o-hafnium oxide (space group Pca2$_1$) by PBE → unit cell volume (12 atoms) 136.7 Å³